Computed values

## HfPdAs in P-62m
r2SCAN results
unit-cell volume: 152.8 Å³
number of atoms in the cell: 9

## orthorhombic F6Ge2Zn in Pmn21
r2SCAN+rVV10 results
cell volume (Z = 2): 255.1 Å³

## orthorhombic BaZn2O3 (barium zinc oxide) in Cmc21
HSEsol results
volume of the unit cell (Z = 4): 349.0 Å³

## tetragonal MgHf2Ti intermetallic in P4/mmm
PET-MAD-S 1.6 (machine-learned potential) results
unit-cell volume: 83.93 Å³
number of atoms in the cell: 4
volume per atom: 20.98 Å³

## hexagonal Fr3SeTe in P-6
PET-MAD-S 1.6 (machine-learned potential) results
remark: doubtful
conventional cell volume: 467.7 Å³
number of atoms in the cell: 10

## rock-salt ZrN in Fm-3m
PBE results
cell volume V (Z = 4): 97.94 Å³

## NaNdO2 in R-3m
r2SCAN results
conventional cell volume (hexagonal axes): 184.3 Å³
number of formula units Z: 3
volume per atom: 15.36 Å³

## Cu2InAlS4 in I-4
r2SCANh results
cell volume: 316.0 Å³
number of formula units Z: 2
volume per atom: 19.75 Å³

## rhombohedral ordered PbCdS1.5Se0.5 in R-3m
LDA results
unit cell volume (hexagonal axes): 539.7 Å³
number of atoms in the cell: 24

## rhombohedral NiPd intermetallic in R-3m
r2SCAN results
unit cell volume (hexagonal axes): 78.84 Å³
number of formula units Z: 3
volume per atom: 13.14 Å³

## caesium silver antimony chloride double perovskite
PBE results
volume of the unit cell (Z = 4): 1271 Å³

## ZnTiN2 in P3m1
r2SCAN results
cell volume V: 42.32 Å³
number of atoms in the cell: 4

## cubic Mn3Ru intermetallic in Pm-3m
PBEsol results
remark: doubtful
unit cell volume (Z = 1): 44.79 Å³

## trigonal Ga4Hg4SSe7 in P3m1
PBE+D3(BJ) results
volume of the unit cell: 394.1 Å³
number of formula units Z: 1

## AlSb in F-43m
PBE results
volume of the unit cell (Z = 4): 240.5 Å³

## orthorhombic CNRu2W2 in Imm2
PBEsol results
cell volume (Z = 2): 141.4 Å³

## Y6Mg23Ru in Fm-3m
r2SCAN results
unit cell volume: 2922 Å³
number of atoms in the cell: 120

## tetragonal Ga2S2Te in I41md
LDA results
unit cell volume: 482.4 Å³
number of formula units Z: 4

## B2 CoFe in Pm-3m
PBE results
cell volume (Z = 1): 22.96 Å³

## cubic ordered V3Ge0.5Sn0.5 in Pm-3
PBEsol results
unit-cell volume: 110.9 Å³
number of atoms in the cell: 8

## orthorhombic Sc2Os3Co2C4 (scandium osmium cobalt carbide) in Pbam
PBE results
unit cell volume: 265.5 Å³
number of formula units Z: 2

## Ba2SrS3 in P-3m1
PET-OMAD-S (machine-learned potential) results
unit cell volume (6 atoms): 180.5 Å³

## orthorhombic RbZnAuS2 (rubidium zinc gold sulfide) in Cmme
r2SCAN+SOC results
unit cell volume (20 atoms): 503.1 Å³

## cubic TaHfWMo intermetallic in F-43m
r2SCAN results
unit-cell volume (Z = 4): 278.2 Å³